{"formula": "CsAlS2", "sg": "Ama2", "xc": "PET-OMAD-S (machine-learned potential)", "cell volume (Z = 4) [Å³]": 532.9}
{"formula": "orthorhombic La₂Pt₃Al₅", "sg": "#36", "xc": "r2SCAN", "cell volume (Z = 4) [Å³]": 775.2, "volume per atom [Å³]": 19.38}
{"formula": "tetragonal Sc₂Ag₂Cu₂InSn", "sg": "#115", "xc": "vdW-DF3-opt1", "cell volume [Å³]": 139.0, "number of formula units Z": 1, "volume per atom [Å³]": 17.37}
{"formula": "tetragonal BaCuZnGe₂", "sg": "#119", "xc": "BEEF-vdW", "cell volume [Å³]": 217.3, "number of atoms in the cell": 10}
{"formula": "triclinic Ti₁₃Co₂", "sg": "#2", "xc": "r2SCAN", "cell volume (15 atoms) [Å³]": 243.5}
{"formula": "BaTeO4", "sg": "Pbcn", "xc": "r2SCAN", "cell volume (24 atoms) [Å³]": 412.6}
{"formula": "tetragonal Cr₂Pd₄AgAu", "sg": "#139", "xc": "r2SCAN", "cell volume (Z = 2) [Å³]": 246.7, "volume per atom [Å³]": 15.42}
{"formula": "NaSbP2Se6", "sg": "P21/c", "xc": "r2SCAN+rVV10", "cell volume (40 atoms) [Å³]": 1009, "volume per atom [Å³]": 25.23}
{"formula": "hexagonal Cd₃BiPAs₂", "sg": "#187", "xc": "MACE-MPA-0 (machine-learned potential)", "cell volume [Å³]": 222.1, "number of formula units Z": 1}
{"formula": "monoclinic CsAsP₂O₇", "sg": "#5", "xc": "r2SCAN", "cell volume (22 atoms) [Å³]": 379.9, "volume per atom [Å³]": 17.27}
{"formula": "rhombohedral Zn₅Al₁₈O₃₂", "sg": "#160", "xc": "HSE06", "cell volume (hexagonal axes) [Å³]": 1564, "number of atoms in the cell": 165}
{"formula": "orthorhombic copper(III) oxide", "sg": "#43", "xc": "r2SCAN", "cell volume [Å³]": 392.0, "number of formula units Z": 8}